DFT results

## cubic CuCd24Be7Se32 [P-43m]
r2SCAN+rVV10 results
remark: the magnetic order is undecided
magnetic moment: 1.00 μB/formula unit

## Mg6GeO8 [Fm-3m]
HSE06+D3 results
net magnetic moment: 0.00 μB/formula unit

## VMoS2Se2 [P-6m2]
DFT (PBE) results
magnetic moment: 0.89 μB per formula unit

## trigonal K2Ba3Ta2W2O15 [P-3m1]
DFT (r2SCAN) results
net moment: 0.00 μB/formula unit

## CoRhIr6 [P4/mmm]
DFT (r2SCAN) results
net magnetic moment per f.u.: 0.00 μ_B

## tetragonal Rb2MgCl4 [I4/mmm]
r2SCAN0 results
total spin moment: 0.00 μB per formula unit

## hexagonal Ba4OI6 [P6_3mc]
r2SCAN+rVV10 results
magnetic moment: 0.00 μB per formula unit

## AlSi2P [I-42d]
hybrid DFT (HSE06) results
net magnetic moment: 0.00 μB/formula unit

## Cr3MnSi4 [R3]
DFT (PBE) results
remark: doubtful
total spin moment: 2.77 μB/formula unit

## tetragonal Ba3In2O6 [I4/mmm]
hybrid DFT (HSE06) results
magnetic moment: 0.00 μB per formula unit

## cubic CdMn3Ru4O12 [Im-3]
DFT (r2SCAN) results
remark: another spin order may be lower
magnetic moment: 17.0 μB/formula unit

## LaAuSb2 [P4/nmm]
r2SCAN+rVV10 results
magnetic moment per formula unit: 0.00 μB

## Lu2TeI2 [P-3m1]
r2SCAN+rVV10 results
total magnetic moment: 0.00 μB per formula unit

## rhombohedral CoNi3Pt4 [R-3m]
DFT (r2SCAN) results
magnetic moment: 5.62 μB/formula unit

## monoclinic Li2EuGeSe2S2 [C2]
DFT (r2SCAN) results
net moment: 0.00 μB/formula unit

## tetragonal Rb3CuF5 [P4/mbm]
DFT (r2SCAN) results
remark: the magnetic order is undecided
magnetic moment per formula unit: 1.00 μB

## orthorhombic ZrCoAs [Pnma]
DFT (r2SCAN) results
remark: the magnetic order is undecided
total magnetic moment: 0.00 μB/formula unit

## monoclinic BaCu3Si2 [C2/m]
revTPSS results
total spin moment: 0.00 μB per formula unit

## orthorhombic SmTiCo11 [Imm2]
DFT (r2SCAN) results
remark: 4f moments left out
magnetic moment: 17.34 μB per formula unit

## orthorhombic YMg2O3 [Immm]
DFT (r2SCAN) results
net magnetic moment: 0.00 μB/formula unit

## pyrochlore Dy2Ti2O7
DFT (r2SCAN) results
remark: 4f moments left out
net magnetic moment: 0.00 μB per formula unit

## tetragonal WFeGa2Ge2 [P-4m2]
DFT (r2SCAN) results
remark: another spin order may be lower
magnetic moment: 2.78 μB/formula unit

## orthorhombic Cr2Se2ClI [Pmm2]
DFT (LDA) results
total spin moment: 6.0 μB per formula unit

## BaLa4NiSe4 [R-3m]
r2SCAN+rVV10 results
total magnetic moment: 0.00 μB/formula unit